Computed values

* hexagonal Hf₃SiC₂ in P6₃/mmc, compare: mixture: PBEsol band gap calculated with the PBEsol functional 0.00 eV